Compound; Symmetry; Case; Theory; Remark; Result
Ga1 Ti3; Pm-3m, cubic; -; HISS; -; near-Fermi-level density of states (DOS, window half-width ≈ 0.2 eV) 0.716 states/eV per atom
Ni1 Ru2; I4/mmm, tetragonal; with the lattice vectors of Ru2Pt; vdW-DF-C09; -; "near-Fermi-level density of states (DOS, window half-width ≈ 0.2 eV) 1.329 states/eV per atom; mean carrier speed at the Fermi energy 3.572 10⁵ m/s"
Co1 Ga2 Rh3; P2/m, monoclinic; -; optPBE-vdW; -; "near-Fermi-level density of states (DOS, window half-width ≈ 0.2 eV) 0.943 states/eV per atom; spin polarization ratio near the Fermi energy -69.62 %; maximum atom-resolved spin moment 1.907 μB"
cubic Laves phase TiCr2; -; -; TPSS; doubtful: the k-mesh, or the interpolation on it, may be too coarse; near-Fermi-level density of states (DOS, window half-width ≈ 0.2 eV) 0.557 states/eV per atom
V2Au; C2/m; +1% biaxial strain in the (100) plane, other dimensions held; DFT-PBEsol; -; "near-Fermi-level density of states (DOS, window half-width ≈ 0.2 eV) 0.997 states/eV per atom; strain-induced change in total energy 3.612 meV/atom; average in-plane normal stress (+ tensile, − compressive) 3.952 GPa"
Zn3GeO; Pm-3m; -; DFT-PBEsol; -; "near-Fermi-level density of states (DOS, window half-width ≈ 0.2 eV) 0.320 states/eV per atom; elastic stiffness coefficient c11 109.6 GPa; elastic stiffness coefficient c12 92.60 GPa; elastic stiffness coefficient c44 -14.67 GPa"
Mg1 O1 Sc2; R-3m, rhombohedral; -; DFT-HSE06; -; "near-Fermi-level density of states (DOS, window half-width ≈ 0.2 eV) 0.444 states/eV per atom; mean carrier speed at the Fermi energy 3.922 10⁵ m/s; VRH shear modulus G 47.45 GPa; Hill Young's modulus EH 119.4 GPa; elastic stiffness coefficient c11 185.6 GPa; elastic stiffness coefficient c12 37.00 GPa"
Mo1 N4 Ru2 Ti1; P-3m1, trigonal; under 6 GPa; DFT-r2SCAN; -; near-Fermi-level density of states (DOS, window half-width ≈ 0.2 eV) 0.784 states/eV per atom
Bi2 Ga3 N1; P4/mmm, tetragonal; -; SCAN; -; near-Fermi-level density of states (DOS, window half-width ≈ 0.2 eV) 0.429 states/eV per atom
Ge2 Si1 Ti3 W3; P-62m, hexagonal; -; DFT (LDA); -; near-Fermi-level density of states (DOS, window half-width ≈ 0.2 eV) 0.829 states/eV per atom
Al4 Au3 Co1; P-3m1, trigonal; with the lattice vectors of CoAu3Sn4; OFR2; -; near-Fermi-level density of states (DOS, window half-width ≈ 0.2 eV) 0.596 states/eV per atom
Ba1 Rh2 Sb2; I4/mmm, tetragonal; -; PBEsol+SOC; -; near-Fermi-level density of states (DOS, window half-width ≈ 0.2 eV) 0.718 states/eV per atom